Calculations on V on Ge's site in Ag2GeS3 (Cmc21) with r²SCAN with HSE06 band edges yield an emission width at 300 K (electron capture at charge +1) of 0.26 eV. With r²SCAN+rVV10 with HSE06 band edges, we obtain for Mg vacancy in Mg3ZnSe4 (P-43m) (remark: further charges may be stable) an emission width at 300 K (electron capture at charge -1) of 0.41 eV.